Task: estimate the PET-OMat-S (machine-learned potential) result for Cs2HfPCl [P-6m2].
Answer: unit cell volume 199.6 Å³ and number of atoms in the cell 5

Q: What does GGA-PBE give for In2GaAlO6 [Cm]?
A: The unit cell volume is 235.4 Å³, the number of atoms in the cell is 20 and the volume per atom is 11.77 Å³.

Q: What does HSE give for CuAl3As2Te2 [P-4m2]?
A: The unit cell volume (Z = 1) is 201.4 Å³.

Q: What does DFT-LDA give for Co3Au3Sn2 [R3m]?
A: The unit cell volume (hexagonal axes, 24 atoms) is 390.1 Å³.

Task: estimate the GGA-PBE result for Ba2SnTiO6 [P4/mmm].
Answer: unit cell volume (Z = 1) 139.1 Å³ and volume per atom 13.91 Å³

Task: estimate the HISS result for AgCuGa2S2Te2 [C2].
Answer: unit cell volume (Z = 2) 387.1 Å³ and volume per atom 24.19 Å³

Q: What does r²SCAN give for LiHg2AlO4 [Pc]?
A: The unit cell volume is 443.2 Å³ and the number of formula units Z is 4.

Task: estimate the GGA-PBEsol result for PtCo3Ge2 [P4mm].
Answer: unit cell volume (6 atoms) 76.62 Å³

Q: What does DFT-LDA give for Hg6PSb [P-6m2] (remark: doubtful: it relaxed to a cell whose proportions differ from the given one's by over 8%)?
A: The unit cell volume is 163.5 Å³ and the number of atoms in the cell is 8.

Q: What does r2SCANh give for Bi2ZrTiO7 [P41]?
A: The unit cell volume is 612.5 Å³ and the number of formula units Z is 4.

Task: estimate the SevenNet-l3i5+D3(BJ) (machine-learned potential) result for HgZnS2 [P3m1].
Answer: unit cell volume (20 atoms) 452.3 Å³ and volume per atom 22.62 Å³

Task: estimate the rev-vdW-DF2 result for ZnSnO2 [P4mm].
Answer: unit cell volume 69.05 Å³ and number of formula units Z 1

Task: estimate the r2SCAN+rVV10 result for ScOI [Pmmn].
Answer: unit cell volume (6 atoms) 138.1 Å³

Q: What does GGA-PBEsol give for HgCd4Se2Te3 [R3m]?
A: The unit cell volume (hexagonal axes) is 955.9 Å³ and the number of formula units Z is 3.

Task: estimate the r2SCAN+rVV10 result for BaAg2BiS4 [I-42m].
Answer: unit cell volume (16 atoms) 397.6 Å³ and volume per atom 24.85 Å³

Q: What does PBEsol+D3 give for InGaPSb [Ima2]?
A: The unit cell volume is 860.8 Å³ and the number of formula units Z is 8.

Q: What does r²SCAN give for Hf2CuAs4 [P-4m2]?
A: The unit cell volume (Z = 1) is 127.7 Å³.

Task: estimate the SevenNet-0 (machine-learned potential) result for Si15C [Amm2].
Answer: unit cell volume (32 atoms) 606.1 Å³ and volume per atom 18.94 Å³

Q: What does r²SCAN give for Ti2SeS [P-6m2]?
A: The unit cell volume is 63.76 Å³ and the number of atoms in the cell is 4.

Q: What does r2SCAN+rVV10 give for Mg2O(OH)2 [P-3m1]?
A: The unit cell volume is 58.66 Å³, the number of atoms in the cell is 7 and the volume per atom is 8.380 Å³.

Task: estimate the r²SCAN result for YAlCO [P63mc].
Answer: unit cell volume 107.0 Å³ and number of formula units Z 2

Task: estimate the PET-OMAD-S (machine-learned potential) result for In2Au3Sb5 [R3m].
Answer: unit cell volume (hexagonal axes, 30 atoms) 919.8 Å³

Task: estimate the SevenNet-l3i5 (machine-learned potential) result for CuBiF4 [Cmmm] (remark: doubtful: it relaxed to a cell whose proportions differ from the given one's by over 8%).
Answer: unit cell volume (Z = 2) 191.5 Å³

Q: What does r²SCAN give for KAsO2 [R-3m]?
A: The unit cell volume (hexagonal axes) is 171.2 Å³ and the number of atoms in the cell is 12.